DFT results

compound; symmetry; case; theory; remark; result
Y6CuAuAl4; I4/mmm, #139; on the lattice of Sc6CuAuAl4; HSEsol; -; theoretical band gap 0.0 eV
BaMg2Ag4Zn; R-3m, #166; Au substitutional on Ag (13-fold site), 1 in 16; r²SCAN+SOC; -; density of states within about 0.4 eV of the Fermi level 0.407 states/eV per atom
CaPt3O6; Cmmm, #65; valence-band holes; r²SCAN + SOC; The undoped crystal's own electrons and holes change the coefficient by 10 μV/K or more up to 10¹⁸ per cm³ at 300 K, up to 10²⁰ at 600 K and up to 10²⁰ at 900 K, and the second set's often at heavier doping and lower temperature too. Those values hang on the gap, and on giving electrons and holes the same relaxation time. r2SCAN usually makes a gap too narrow. HSE06 gives these bands a gap of 1.02 eV; "Seebeck coefficient at 600 K (doping 1e+18 per cm³) 211 μV/K; Seebeck coefficient at 600 K (doping 1e+19 per cm³) 235 μV/K; Seebeck coefficient at 600 K (doping 1e+20 per cm³) 284 μV/K; Seebeck coefficient at 600 K (doping 1e+21 per cm³) 106 μV/K"
Rb2EuI4; Pbam, #55; -; r²SCAN+rVV10; -; "field gradient Vzz (Rb) -2.07 ×10²¹ V/m²; field gradient's asymmetry (Rb) 0.89; quadrupole coupling size (Rb) 6.69 MHz; highest NQR line (Rb) 3.76 MHz; field gradient Vzz (Eu) -6.48 ×10²¹ V/m²; field gradient's asymmetry (Eu) 0.79"
TlSe-type InGaTe2; I4/mcm; (100) surface, 16.5 Å film; HISS; -; surface electron affinity 4.9 eV
InP(110)/PbS(110) stack, coincidence cell 2; -; -; r²SCAN+rVV10; -; "work of separation 1.03 J/m²; shortest distance across 2.57 Å; interface dipole 0.732 eV"
La4Ru3; C2/m, #12; -; r2SCAN; -; volume 25 Å³ per atom
ScHf2CuAu2Zn3; Amm2, #38; -; r2SCAN; -; "field gradient Vzz (Sc) 2.03 ×10²¹ V/m²; field gradient's asymmetry (Sc) 0.69; quadrupole coupling size (Sc) 10.8 MHz; highest NQR line (Sc) 2.19 MHz"